Formula & Symmetry & Case & Method & Volume [A^3/atom] \\
\hline
Ti₂Al₀.₇₅In₀.₂₅C & P6₃/mmc, No. 194 & randomly substituted solid solution & r²SCAN & 14.2 \\
Bi₂CeCs₂S₆ & C2/m, No. 12 & - & r²SCAN+rVV10 & 32.2 \\
Al₄N₂PAs & R3m, No. 160 & - & r²SCAN+SOC & 15.5 \\
Zn₂SrF₆ & P-31m, No. 162 & uniaxially strained by +2% along [1-100] & r²SCAN & 14.2 \\
ordered Cd₀.₂Zn₀.₈S₀.₄Te₀.₆ & Cm, No. 8 & - & r²SCAN & 25.8 \\
ordered Sr₀.₅Ca₀.₅Ir₂Ge₂ & Cmmm, No. 65 & - & optB88-vdW & 19.0 \\
SrCa2Te3 & C2/m & C2/m order & r²SCAN & 34.3 \\
Pu₃CeP₄ & Cmmm, No. 65 & - & r²SCAN & 23.9 \\